Simulation summary

| Compound | Symmetry | Theory | V/N [A^3/atom] |
|---|---|---|---|
| InBa3Sb3 | Cmce | r2SCAN+rVV10 | 40 |